Calculated properties

[r2SCAN meta-GGA] BiInPd₂Sn (C2/m, monoclinic): volume of the unit cell (20 atoms) = 452.0 Å³, volume per atom = 22.60 Å³
[DFT (PBEsol)] cubic O₃W: volume of the unit cell (4 atoms) = 55.23 Å³
[r2SCAN meta-GGA] ordered CdS₀.₂₅Se₀.₇₅ (R3m, rhombohedral): unit cell volume (hexagonal axes, 24 atoms) = 670.9 Å³
[rVV10] MgTe₄Tl₂ (R-3m, rhombohedral): unit-cell volume (hexagonal axes) = 769.2 Å³, number of formula units Z = 3
[DFT (PBEsol)] AlGa₂Hf₂W (C2/m, monoclinic): cell volume (Z = 2) = 202.5 Å³, volume per atom = 16.87 Å³
[GAM] Al₃PdZr₂ (R-3m, rhombohedral): unit cell volume (hexagonal axes) = 312.6 Å³, number of atoms in the cell = 18
[r2SCAN meta-GGA] CaMgO₇P₂ (P-1, triclinic): unit-cell volume (22 atoms) = 252.3 Å³
[r2SCAN+rVV10] Cl₆MgZn₂ (Pmmn, orthorhombic): volume of the unit cell (Z = 2) = 437.6 Å³